Computed values

hybrid DFT (HSE06) gives Cu₂ScMg (Fm3̄m) ((111) biaxial strain, ε = +2%) a minimum optical phonon frequency ω_min at the Γ point (imaginary modes negative) of 78.48 cm-1. r2SCAN and r2SCAN+rVV10 predicts that TlLiHPO₃ (C2) (remark: signs depend on the cell's orientation) has a Pockels coefficient r43 of -4.74 pm/V, a Pockels coefficient r22 of 3.07 pm/V, a Pockels coefficient r32 of -1.85 pm/V, a Pockels coefficient r52 of -0.73 pm/V, a Pockels coefficient r12 of 0.50 pm/V and a Pockels coefficient r41 of -0.34 pm/V. LCBOP (force field) gives cubic diamond (C) (+1.5% [110]/[001] shear strain) a total energy per atom referenced to zero strain of 2.332 meV/atom and a shear stress σs of 8.976 GPa. SCAN gives Sn₂Mn (I4/mcm) (remark: in its own antiferromagnetic order) a net magnetic moment μ of 0.00 μB per atom.